Simulation summary

Formula  Symmetry  Theory  Total magnetic moment [μB per formula unit]
orthorhombic Rb$_2$ReOF$_4$  Cmcm  r²SCAN  0.00